DFT results

SrFeSi [No. 129] / DFT-r2SCAN / magnetic moment: 0.00 μB/atom
Mg2ZnGa2 [P4/mbm] / DFT-r2SCAN / solar absorption efficiency of a flat surface: 25 % / quasi-static Q_LSPR (−ε1/ε2) at 250 nm: 2.20 / reflectance (250 nm): 77 % / visible light transmission (VLT) at 10 nm film thickness: 11 % / ΔR between polarizations at 250 nm: 9 points
PbSiO4 [No. 141] / DFT-r2SCAN / electron effective mass for density of states calculations: 0.20 m_e / m*e along the lightest axis: 0.20 m_e / heaviest principal electron mass: 0.21 m_e / energy of the next band above the CBM at the same k-point, relative to the CBM: 2.04 eV / valence-band DOS effective mass: 4.51 m_e / lowest hole effective mass in any crystal direction: 2.50 m_e
LiLaV2O7 [No. 119], uniaxial [110] strain of +2% / DFT-PBEsol (remark: doubtful: the gap is so narrow that the bands may be inverted) / directionally averaged hole effective mass (harmonic mean): 1.401 m_e
D022 TiAl3, uniaxial [001] strain of -0.8% / DFT-r2SCAN / theoretical Eg: 0.00 eV [experimental value: unstrained TiAl3 (phase not stated): band gap 0 eV (metallic, no gap)]
Th3P4-type U3As4 / DFT-PBE / heat of formation: -0.77 eV per atom [experimental value: formation enthalpy -720 kJ/mol (298 K)]
BaAg2GeAs [No. 107] / DFT-r2SCAN / ρ(300 K) for 8 nm × 8 nm wire from r2SCAN: 44.7 μΩ cm
BaMg2Au2 [No. 139] / DFT-PBE / magnetic moment: 0.00 μB/atom
InCrCN [No. 123], lattice fixed to that of InTiCN / PW91 / DOS within ~0.2 eV of EF: 0.498 states/eV per atom / average vF: 3.767 10⁵ m/s / near-EF spin polarization: 64.19 % / highest spin magnetic moment among all atomic sites: 2.722 Bohr magnetons
LiPbO(OH) [No. 31] / rev-vdW-DF2 / heat of formation: -1.45 eV per atom
Co3Ni [No. 139] / DFT-r2SCAN / heat of formation: 0.00 eV per atom
K3Nb3O6(BO3)2 [P-62m] / r2SCAN+rVV10 / heat of formation: -2.78 eV per atom
CsKSc2I6 [P-6] / r2SCAN+rVV10 / density: 4.40 g/cm^3 / energy above the convex hull of competing phases: 19 meV per atom / E_coh: 3.34 eV per atom / electronic density of states at the Fermi level N(EF): 0.37 per eV per atom
NbVO3(OH) [No. 4] / r2SCAN+rVV10 / maximum local magnetic moment: 1.91 Bohr magnetons / saturation magnetization: 0.00 T / E(lowest non-FM order) − E(FM): -1.2 meV per magnetic atom
KPdBr4F [No. 124] / r2SCAN+rVV10 / V/N: 27.1 Å3/atom
rhombohedral Sb [No. 166], biaxial ε∥ = +1%, (0001) plane / PET-OMAD-S (machine-learned potential) / E_strained − E_unstrained: 1.603 meV per atom / average in-plane stress (tensile positive): 0.846 GPa
CaI2 [No. 186] / PBE+D3(BJ) / lowest zone-centre optic mode frequency (negative when imaginary): 19.13 cm^-1 / orientationally averaged electronic relative permittivity εr,∞: 3.871 / static refractive index n(0) averaged over directions: 1.968 / extraordinary minus ordinary refractive index: -0.069 [experimental value: CaI2 (P-3m1): refractive index 1.8 (at 410 nm)]
MgCd2Tl [No. 225] / DFT-r2SCAN / density: 7.78 g/cm^3 / energy above the convex hull of competing phases: 154 meV per atom / E_coh: 1.38 eV per atom / electronic density of states at the Fermi level N(EF): 0.47 per eV per atom
Mg4Mn5(AsO4)6 [P21/c] / r2SCAN+U / density: 4.08 g/cm^3 / energy above the convex hull of competing phases: 15 meV per atom
NiSnWO6 [No. 149] / r2SCAN+U / maximum local magnetic moment: 1.75 Bohr magnetons / saturation magnetization: 0.00 T / E(lowest non-FM order) − E(FM): -2 meV per magnetic atom
Li2TaNbO6 [R-3] / SevenNet-l3i5 (machine-learned potential) / K0: 138 GPa
Sc2TlN [No. 194] / DFT-r2SCAN / V/N: 17.3 Å3/atom
ScAlN2 [P4/mmm] / mBJ / average electron effective mass: 0.37 m_e
Pb2ZrTiO6 [No. 99] / DFT-HSE06 / heat of formation: -2.45 eV per atom
W2CrB4 [No. 71] / DFT-r2SCAN / rms Fermi velocity: 3.49 10⁵ m/s
vaterite-type TmBO3 [No. 15] / a learned potential, on slabs that it relaxed and DFT didn't / area-weighted surface energy of the Wulff shape (MLIP-relaxed slabs, no DFT relaxation): 1.20 J/m^2 / Wulff area fraction of the main facet family from slabs relaxed with a machine-learning potential but not with DFT: 44 % / equilibrium morphology flatness from MLFF-optimised slabs without DFT re-optimisation: 1.04 / elongation of the equilibrium crystal shape from slabs relaxed with a machine-learned potential rather than DFT: 1.65 / Wulff shape sphericity (MLIP-relaxed slabs, no DFT relaxation): 0.88
Rb2CrI6O18 [No. 2] / DFT-r2SCAN / highest spin magnetic moment among all atomic sites: 2.100 Bohr magnetons
CdW2S7 [No. 5], (001)-oriented surface / r2SCAN+rVV10 / E_vac − E_VBM: 6.65 eV
ScGa2AlO6 [No. 146] / DFT-PBEsol (remark: doubtful) / directionally averaged hole effective mass (harmonic mean): 2.403 m_e
AlGa3P4 [No. 215] / DFT-PBEsol / heat of formation: -0.44 eV per atom
cubic antiperovskite K3BrO / DFT-PBE / average electron effective mass: 0.36 m_e
RbGeI3 [No. 161] / r2SCAN+rVV10 / theoretical Kane energy EP of the lowest direct interband transition: 2.97 eV